Computed values

Calculations on Ge1 Pt1 S1 in Pca21, #29 with DFT-HSE06 yield a unit cell volume (12 atoms) of 202.7 Å³. With DFT-r2SCAN, we obtain for Ba1 H6 Pt1 Sr1 in Pcca, #54 a volume of the unit cell (36 atoms) of 476.3 Å³. Calculations on Co3 Fe4 Pd1 in Cmmm, #65 with EAM (force field) yield a unit-cell volume of 188.2 Å³, a number of formula units Z of 2 and a volume per atom of 11.76 Å³. Calculations on PrNi2Ge2 in I4/mmm with DFT-r2SCAN yield a unit cell volume (Z = 2) of 168.9 Å³ and a volume per atom of 16.89 Å³. With DFT-PBEsol, we obtain for LaPtBi2 in P4/nmm a unit-cell volume (8 atoms) of 211.7 Å³. Calculations on Al1 F6 Pd1 in C2/m, #12 with rev-vdW-DF2 yield a volume of the conventional unit cell of 194.9 Å³, a number of atoms in the cell of 16 and a volume per atom of 12.18 Å³. With DFT-r2SCAN, we obtain for HgSnTeO6 in P-31c a unit cell volume (Z = 2) of 239.6 Å³. Calculations on C1 Nb1 Si1 Ta1 in P4/mmm, #123 with MACE-MPA-0 (machine-learned potential) yield a conventional cell volume of 55.51 Å³ and a number of atoms in the cell of 4. With OFR2, we obtain for Mg1 Pt1 Ti1 Zn1 in F-43m, #216 a volume of the conventional unit cell of 244.6 Å³ and a number of atoms in the cell of 16. With r2SCAN+rVV10, we obtain for Ni2 Sn1 Tb2 in P4/mbm, #127 a unit-cell volume of 194.4 Å³ and a number of formula units Z of 2. Calculations on Mg2HgZn2S5 in R3m with DFT-HSE06 yield a unit cell volume (hexagonal axes) of 665.7 Å³ and a number of formula units Z of 3. Calculations on Ag4 Ca1 O3 in P-1, #2 with DFT-r2SCAN yield a unit cell volume (Z = 10) of 1262 Å³. With DFT-PBEsol, we obtain for Au1 Co1 Sn8 in C222, #21 a unit cell volume (Z = 2) of 463.2 Å³. Calculations on neptunium tetrafluoride in C2/c, #15 with DFT-r2SCAN yield a volume of the unit cell (60 atoms) of 916.2 Å³ and a volume per atom of 15.27 Å³. Calculations on Br6 Cs1 Mg1 Sb1 in P312, #149 with DFT-r2SCAN yield a unit-cell volume of 359.7 Å³, a number of formula units Z of 1 and a volume per atom of 39.97 Å³. Calculations on C in R-3m with rVV10 yield a unit cell volume (hexagonal axes) of 109.0 Å³ and a number of atoms in the cell of 12. With DFT-PBEsol, we obtain for alpha-tungsten carbide a cell volume V of 20.63 Å³, a number of atoms in the cell of 2 and a volume per atom of 10.32 Å³. Calculations on Mg1 O6 Si1 Y2 in R-3, #148 with DFT-r2SCAN yield a unit cell volume (hexagonal axes) of 307.6 Å³, a number of atoms in the cell of 30 and a volume per atom of 10.25 Å³. Calculations on Ca3 Sb1 in P42/n, #86 with DFT-r2SCAN yield a unit cell volume of 1093 Å³, a number of formula units Z of 8 and a volume per atom of 34.16 Å³. With DFT-HSE06, we obtain for Al2 O5 Sr2 in Ima2, #46 a unit cell volume (36 atoms) of 446.0 Å³ and a volume per atom of 12.39 Å³. Calculations on Ca3 F1 P2 in C2/c, #15 with DFT-r2SCAN yield a volume of the unit cell (Z = 8) of 1068 Å³. Calculations on Ag1 B2 Cu1 Se4 in I-4, #82 with DFT-r2SCAN yield a unit cell volume of 289.1 Å³, a number of formula units Z of 2 and a volume per atom of 18.07 Å³. With SevenNet-l3i5 (machine-learned potential), we obtain for Al1 Ru7 in I4/mmm, #139 a unit cell volume (16 atoms) of 225.3 Å³ and a volume per atom of 14.08 Å³. With r2SCAN+rVV10, we obtain for Bi1 Pb1 Sc1 Se4 in P2/m, #10 a volume of the conventional unit cell of 203.4 Å³ and a number of atoms in the cell of 7.